{"formula": "ZrWN2", "sg": "#174", "xc": "PBEsol", "conventional cell volume [Å³]": 137.4, "number of atoms in the cell": 12}